Calculated properties

* MgGe4V2O12 in P1, no. 1: r2SCAN+U largest magnetic moment from the spin density integrated over an atomic sphere 1.51 μ_B
* CaCrC in P4/nmm, no. 129: r2SCAN+rVV10 largest magnetic moment from the spin density integrated over an atomic sphere 0.99 μ_B
* Ba8PdZn2 in C2/m: r2SCAN largest magnetic moment from the spin density integrated over an atomic sphere 0.10 μ_B
* MnPd5Au2 in I4/mmm, no. 139: r2SCAN largest magnetic moment from the spin density integrated over an atomic sphere 4.31 μ_B